{"formula": "1L-Bi2Se3 supported on Pt (111)", "xc": "r²SCAN+rVV10", "unrelaxed work of separation W_sep [J/m²]": 1.18, "interfacial spacing [angstrom]": 2.28, "WF of the contact [eV]": 5.86, "vacuum level change (sheet-covered minus bare surface) [eV]": -0.849}
{"formula": "1L-α-In2Se3 (tetrahedral In down) supported on Ti (0001)", "xc": "r²SCAN+rVV10", "remark": "the sheet didn't stay whole", "unrelaxed work of separation W_sep [J/m²]": 6.19, "interfacial spacing [angstrom]": 1.88, "WF of the contact [eV]": 4.58, "vacuum level change (sheet-covered minus bare surface) [eV]": 0.730}
{"formula": "1L-SnS2 supported on IrO2 (110)", "xc": "r²SCAN+rVV10", "unrelaxed work of separation W_sep [J/m²]": 0.398, "interfacial spacing [angstrom]": 2.23, "WF of the contact [eV]": 6.02, "vacuum level change (sheet-covered minus bare surface) [eV]": -0.161}
{"formula": "monolayer WSSe (Se side down) on PtTe", "xc": "r²SCAN+rVV10", "unrelaxed work of separation W_sep [J/m²]": 0.328, "interfacial spacing [angstrom]": 3.51, "WF of the contact [eV]": 4.77, "vacuum level change (sheet-covered minus bare surface) [eV]": 0.657}